formula & space group & system & theory & remark & result \\
\hline
InAl3Sb4 & P-43m, #215 & substitutional C impurity at the Sb site & r²SCAN+rVV10 with HSE06 band edges & - & charge-state transition level (0/−) referenced to the VBM 0.05 eV; charge-state transition level (0/−) under the CBM 1.46 eV \\
Mg2CdZnTe4 & Pmm2, #25 & [010]–[100] shear strain: +3.38% & r²SCAN+D3(BJ)-ATM & without LO-TO splitting & highest Γ-point phonon frequency 270 cm^-1 \\